zinc indium selenide Zn3In2Se6 (R3) | r²SCAN and r²SCAN+rVV10 | ε(0): 10
R-3m MgAl2Se4(0001) on Fm-3m CeO2(111) | r²SCAN+rVV10 | work of separation: 0.449 J/m² | minimum interfacial distance: 3.39 angstrom | interfacial dipole: -0.425 eV
lithium yttrium nickel germanide LiYNiGe (F-43m) | r²SCAN | energy above the convex hull: 82 meV atom⁻¹ | atomization energy per atom: 4.13 eV/atom | D_calc: 6.12 g cm⁻³
FrK2Ga9 (I-4m2) | r²SCAN | mean Fr Bader volume: 37.0 Å^3 | mean K Bader volume: 22.0 Å^3 | mean Ga Bader volume: 24.1 Å^3
cesium cerium indium arsenide Cs2CeIn2As4 (C2/m) | r²SCAN+rVV10 | m*h,b: 0.82 m0 | hole effective mass at 2 degrees from the crystallographic c direction: 1.2 m0 | effective hole mass along a direction tilted 2° from the normal to the b–c plane: 4.9 m0
Ba2TlIO6 (R3), constrained to the Sr2TlIO6 lattice | GGA-PBEsol | computed band-gap energy: 1.2 eV
C14H12BrNO (P-1) | r²SCAN+rVV10 | electron effective mass: 4.70 m0
amorphous Co30Fe46Nb10Zr14 alloy | r²SCAN (remark: a learned potential made the glass) | material density: 7.935 g cm⁻³ | average CN: 12.545 | average bond distance: 2.698 angstrom | formation energy: 0.037 eV/atom